Th3GeO4 (P4/mmm, no. 123) | r2SCAN | formation enthalpy: -3.3 eV atom⁻¹
LiBaCeO3 (Cmcm) | r2SCAN+U | formation enthalpy: -3.0 eV atom⁻¹